crystal; symmetry; case; theory; remark; result
KCuThS3; Cmcm; holes; r²SCAN+SOC; -; "S at carrier concentration 1e+18 cm⁻³ and T = 300 K 644 μV/K; S at carrier concentration 1e+19 cm⁻³ and T = 300 K 446 μV/K; S at carrier concentration 1e+20 cm⁻³ and T = 300 K 255 μV/K; S at carrier concentration 1e+21 cm⁻³ and T = 300 K 108 μV/K"
SrAg2SnSe4; I222; electron transport; r²SCAN+SOC; The undoped crystal's own electrons and holes change the coefficient by 10 μV/K or more up to 10¹⁹ per cm³ at 600 K and up to 10¹⁹ at 900 K, and the second set's often at heavier doping and lower temperature too. Those values hang on the gap, and on giving electrons and holes the same relaxation time. r2SCAN usually makes a gap too narrow. HSE06 gives these bands a gap of 0.62 eV; "S at carrier concentration 1e+18 cm⁻³ and T = 300 K -321 μV/K; S at carrier concentration 1e+19 cm⁻³ and T = 300 K -150 μV/K; S at carrier concentration 1e+20 cm⁻³ and T = 300 K -43 μV/K; S at carrier concentration 1e+21 cm⁻³ and T = 300 K -57 μV/K"
GaAlAsP; R3m; electron transport; HSE06+SOC; -; "S at carrier concentration 1e+18 cm⁻³ and T = 300 K -498 μV/K; S at carrier concentration 1e+19 cm⁻³ and T = 300 K -301 μV/K; S at carrier concentration 1e+20 cm⁻³ and T = 300 K -123 μV/K; S at carrier concentration 1e+21 cm⁻³ and T = 300 K -42 μV/K"
RbAuO2; Cmcm; electron transport; r²SCAN+SOC; -; "S at carrier concentration 1e+18 cm⁻³ and T = 300 K -634 μV/K; S at carrier concentration 1e+19 cm⁻³ and T = 300 K -437 μV/K; S at carrier concentration 1e+20 cm⁻³ and T = 300 K -247 μV/K; S at carrier concentration 1e+21 cm⁻³ and T = 300 K -102 μV/K"
SnN2S2; C2/m; electron transport; HSE06+SOC; -; "S at carrier concentration 1e+18 cm⁻³ and T = 300 K -594 μV/K; S at carrier concentration 1e+19 cm⁻³ and T = 300 K -396 μV/K; S at carrier concentration 1e+20 cm⁻³ and T = 300 K -201 μV/K; S at carrier concentration 1e+21 cm⁻³ and T = 300 K -40 μV/K"
C5H4Cl2Cu3N3; P2_1/m; electron transport; HSE06+SOC; -; "S at carrier concentration 1e+18 cm⁻³ and T = 300 K -626 μV/K; S at carrier concentration 1e+19 cm⁻³ and T = 300 K -428 μV/K; S at carrier concentration 1e+20 cm⁻³ and T = 300 K -234 μV/K; S at carrier concentration 1e+21 cm⁻³ and T = 300 K -65 μV/K"
Zr2NiRuSb2; I-42d; p-type conduction; HSE06+SOC; -; "S at carrier concentration 1e+18 cm⁻³ and T = 300 K 459 μV/K; S at carrier concentration 1e+19 cm⁻³ and T = 300 K 272 μV/K; S at carrier concentration 1e+20 cm⁻³ and T = 300 K 138 μV/K; S at carrier concentration 1e+21 cm⁻³ and T = 300 K 86 μV/K"
AgGaTeSe; I212121; electrons; HSE06+SOC; -; "S at carrier concentration 1e+18 cm⁻³ and T = 300 K -217 μV/K; S at carrier concentration 1e+19 cm⁻³ and T = 300 K -74 μV/K; S at carrier concentration 1e+20 cm⁻³ and T = 300 K -21 μV/K"
ZnTiN2; I-42d; electron transport; r²SCAN+SOC; -; "S at carrier concentration 1e+18 cm⁻³ and T = 300 K -455 μV/K; S at carrier concentration 1e+19 cm⁻³ and T = 300 K -261 μV/K; S at carrier concentration 1e+20 cm⁻³ and T = 300 K -97 μV/K; S at carrier concentration 1e+21 cm⁻³ and T = 300 K -23 μV/K"
Mg2AlTaN4; Pmn2_1; p-type conduction; HSE06+SOC; -; "S at carrier concentration 1e+18 cm⁻³ and T = 300 K 620 μV/K; S at carrier concentration 1e+19 cm⁻³ and T = 300 K 424 μV/K; S at carrier concentration 1e+20 cm⁻³ and T = 300 K 241 μV/K; S at carrier concentration 1e+21 cm⁻³ and T = 300 K 114 μV/K"
Ag2InGaS4; I-4; p-type conduction; r²SCAN+SOC; The undoped crystal's own electrons and holes change the coefficient by 10 μV/K or more up to 10¹⁸ per cm³ at 900 K, and the second set's often at heavier doping and lower temperature too. Those values hang on the gap, and on giving electrons and holes the same relaxation time. r2SCAN usually makes a gap too narrow. HSE06 gives these bands a gap of 1.83 eV; "S at carrier concentration 1e+18 cm⁻³ and T = 300 K 559 μV/K; S at carrier concentration 1e+19 cm⁻³ and T = 300 K 366 μV/K; S at carrier concentration 1e+20 cm⁻³ and T = 300 K 200 μV/K; S at carrier concentration 1e+21 cm⁻³ and T = 300 K 84 μV/K"
Zr2Pd2AlSb; I-42d; p-type conduction; r²SCAN+SOC; The undoped crystal's own electrons and holes change the coefficient by 10 μV/K or more up to 10¹⁹ per cm³ at 600 K and up to 10²⁰ at 900 K, and the second set's often at heavier doping and lower temperature too. Those values, of which some even have their sign reversed, hang on the gap, and on giving electrons and holes the same relaxation time. HSE06 gives these bands a gap of 0.79 eV; "S at carrier concentration 1e+18 cm⁻³ and T = 300 K 705 μV/K; S at carrier concentration 1e+19 cm⁻³ and T = 300 K 507 μV/K; S at carrier concentration 1e+20 cm⁻³ and T = 300 K 310 μV/K; S at carrier concentration 1e+21 cm⁻³ and T = 300 K 125 μV/K"
CrVO4-type InPO4; -; p-type conduction; HSE06+SOC; -; "S at carrier concentration 1e+18 cm⁻³ and T = 300 K 549 μV/K; S at carrier concentration 1e+19 cm⁻³ and T = 300 K 352 μV/K; S at carrier concentration 1e+20 cm⁻³ and T = 300 K 168 μV/K; S at carrier concentration 1e+21 cm⁻³ and T = 300 K 57 μV/K"
Sr2CaAs2; Ibam; p-type conduction; HSE06+SOC; -; "S at carrier concentration 1e+18 cm⁻³ and T = 300 K 480 μV/K; S at carrier concentration 1e+19 cm⁻³ and T = 300 K 286 μV/K; S at carrier concentration 1e+20 cm⁻³ and T = 300 K 122 μV/K; S at carrier concentration 1e+21 cm⁻³ and T = 300 K 59 μV/K"
Sb4Te3; R-3m; p-type conduction; r²SCAN+SOC; The undoped crystal's own electrons and holes change the coefficient by 10 μV/K or more up to 10²⁰ per cm³ at 300 K, up to 10²⁰ at 600 K and up to 10²⁰ at 900 K, and the second set's often at heavier doping and lower temperature too. Those values, of which some even have their sign reversed, hang on the overlap, and on giving electrons and holes the same relaxation time. r2SCAN can close a real gap. HSE06 gives these bands no gap; "S at carrier concentration 1e+18 cm⁻³ and T = 300 K 61 μV/K; S at carrier concentration 1e+19 cm⁻³ and T = 300 K 59 μV/K; S at carrier concentration 1e+20 cm⁻³ and T = 300 K 39 μV/K"
La6MoO12; R-3; p-type conduction; HSE06+SOC; The holes are so heavy that they may hop rather than move in bands, which the calculation assumes; "S at carrier concentration 1e+18 cm⁻³ and T = 300 K 785 μV/K; S at carrier concentration 1e+19 cm⁻³ and T = 300 K 587 μV/K; S at carrier concentration 1e+20 cm⁻³ and T = 300 K 388 μV/K; S at carrier concentration 1e+21 cm⁻³ and T = 300 K 192 μV/K"
MgMoO4; Cmcm; p-type conduction; HSE06+SOC; -; "S at carrier concentration 1e+18 cm⁻³ and T = 300 K 559 μV/K; S at carrier concentration 1e+19 cm⁻³ and T = 300 K 362 μV/K; S at carrier concentration 1e+20 cm⁻³ and T = 300 K 179 μV/K; S at carrier concentration 1e+21 cm⁻³ and T = 300 K 64 μV/K"
Sr4N2S; Cmcm; electron transport; HSE06+SOC; -; "S at carrier concentration 1e+18 cm⁻³ and T = 300 K -343 μV/K; S at carrier concentration 1e+19 cm⁻³ and T = 300 K -160 μV/K; S at carrier concentration 1e+20 cm⁻³ and T = 300 K -48 μV/K"
dipotassium rhodizonate (KC3O3); -; electron transport; HSE06+SOC; -; "S at carrier concentration 1e+18 cm⁻³ and T = 300 K -693 μV/K; S at carrier concentration 1e+19 cm⁻³ and T = 300 K -495 μV/K; S at carrier concentration 1e+20 cm⁻³ and T = 300 K -300 μV/K; S at carrier concentration 1e+21 cm⁻³ and T = 300 K -120 μV/K"
alpha-Y2Si2O7; P-1; electron transport; HSE06+SOC; -; "S at carrier concentration 1e+18 cm⁻³ and T = 300 K -420 μV/K; S at carrier concentration 1e+19 cm⁻³ and T = 300 K -230 μV/K; S at carrier concentration 1e+20 cm⁻³ and T = 300 K -82 μV/K"
LiGeNbO5; Pnma; electron transport; r²SCAN+SOC; -; "S at carrier concentration 1e+18 cm⁻³ and T = 300 K -697 μV/K; S at carrier concentration 1e+19 cm⁻³ and T = 300 K -498 μV/K; S at carrier concentration 1e+20 cm⁻³ and T = 300 K -300 μV/K; S at carrier concentration 1e+21 cm⁻³ and T = 300 K -109 μV/K"
MgTiN2; Pnma; electrons; HSE06+SOC; -; "S at carrier concentration 1e+18 cm⁻³ and T = 300 K -505 μV/K; S at carrier concentration 1e+19 cm⁻³ and T = 300 K -308 μV/K; S at carrier concentration 1e+20 cm⁻³ and T = 300 K -127 μV/K; S at carrier concentration 1e+21 cm⁻³ and T = 300 K -28 μV/K"
ZrNiSi; Pnma; electron transport; r²SCAN+SOC; The undoped crystal's own electrons and holes change the coefficient by 10 μV/K or more up to 10²¹ per cm³ at 300 K, up to 10²¹ at 600 K and up to 10²¹ at 900 K, and the second set's often at heavier doping and lower temperature too. Those values hang on the overlap, and on giving electrons and holes the same relaxation time. HSE06 gives these bands no gap; "S at carrier concentration 1e+18 cm⁻³ and T = 300 K -42 μV/K; S at carrier concentration 1e+19 cm⁻³ and T = 300 K -43 μV/K; S at carrier concentration 1e+20 cm⁻³ and T = 300 K -48 μV/K; S at carrier concentration 1e+21 cm⁻³ and T = 300 K -60 μV/K"
KBN2H6; P2_1; electron transport; HSE06+SOC; -; "S at carrier concentration 1e+18 cm⁻³ and T = 300 K -589 μV/K; S at carrier concentration 1e+19 cm⁻³ and T = 300 K -391 μV/K; S at carrier concentration 1e+20 cm⁻³ and T = 300 K -203 μV/K; S at carrier concentration 1e+21 cm⁻³ and T = 300 K -64 μV/K"
PbZr3O7; P2_1/m; electron transport; HSE06+SOC; -; "S at carrier concentration 1e+18 cm⁻³ and T = 300 K -525 μV/K; S at carrier concentration 1e+19 cm⁻³ and T = 300 K -329 μV/K; S at carrier concentration 1e+20 cm⁻³ and T = 300 K -150 μV/K; S at carrier concentration 1e+21 cm⁻³ and T = 300 K -28 μV/K"
rock-salt PbTe; -; p-type conduction; r²SCAN+SOC; The undoped crystal's own electrons and holes change the coefficient by 10 μV/K or more up to 10¹⁸ per cm³ at 300 K, up to 10¹⁹ at 600 K and up to 10²⁰ at 900 K, and the second set's often at heavier doping and lower temperature too. Those values hang on the gap, and on giving electrons and holes the same relaxation time. r2SCAN usually makes a gap too narrow. HSE06 gives these bands a gap of 0.20 eV; "S at carrier concentration 1e+18 cm⁻³ and T = 300 K 242 μV/K; S at carrier concentration 1e+19 cm⁻³ and T = 300 K 150 μV/K; S at carrier concentration 1e+20 cm⁻³ and T = 300 K 143 μV/K; S at carrier concentration 1e+21 cm⁻³ and T = 300 K 51 μV/K"
Sr2ScNbO6; P21/c; electrons; r²SCAN+SOC; -; "S at carrier concentration 1e+18 cm⁻³ and T = 300 K -594 μV/K; S at carrier concentration 1e+19 cm⁻³ and T = 300 K -401 μV/K; S at carrier concentration 1e+20 cm⁻³ and T = 300 K -233 μV/K; S at carrier concentration 1e+21 cm⁻³ and T = 300 K -96 μV/K"
α-CuAlCl4; -; p-type conduction; HSE06+SOC; The holes are so heavy that they may hop rather than move in bands, which the calculation assumes; "S at carrier concentration 1e+18 cm⁻³ and T = 300 K 662 μV/K; S at carrier concentration 1e+19 cm⁻³ and T = 300 K 464 μV/K; S at carrier concentration 1e+20 cm⁻³ and T = 300 K 271 μV/K; S at carrier concentration 1e+21 cm⁻³ and T = 300 K 110 μV/K"
Ba2TeF2; I4/mmm; p-type conduction; HSE06+SOC; -; "S at carrier concentration 1e+18 cm⁻³ and T = 300 K 539 μV/K; S at carrier concentration 1e+19 cm⁻³ and T = 300 K 342 μV/K; S at carrier concentration 1e+20 cm⁻³ and T = 300 K 151 μV/K; S at carrier concentration 1e+21 cm⁻³ and T = 300 K 101 μV/K"
RbKS; Pnma; electron transport; r²SCAN+SOC; -; "S at carrier concentration 1e+18 cm⁻³ and T = 300 K -349 μV/K; S at carrier concentration 1e+19 cm⁻³ and T = 300 K -164 μV/K; S at carrier concentration 1e+20 cm⁻³ and T = 300 K -46 μV/K"
C20H26O16Zn2; P-1; p-type conduction; r²SCAN+SOC; The holes are so heavy that they may hop rather than move in bands, which the calculation assumes; "S at carrier concentration 1e+18 cm⁻³ and T = 300 K 703 μV/K; S at carrier concentration 1e+19 cm⁻³ and T = 300 K 504 μV/K; S at carrier concentration 1e+20 cm⁻³ and T = 300 K 305 μV/K; S at carrier concentration 1e+21 cm⁻³ and T = 300 K 97 μV/K"
NaCl-type DyP; -; electron transport; HSE06 hybrid DFT; -; "S at carrier concentration 1e+18 cm⁻³ and T = 300 K -6 μV/K; S at carrier concentration 1e+19 cm⁻³ and T = 300 K -6 μV/K; S at carrier concentration 1e+20 cm⁻³ and T = 300 K -7 μV/K; S at carrier concentration 1e+21 cm⁻³ and T = 300 K -16 μV/K"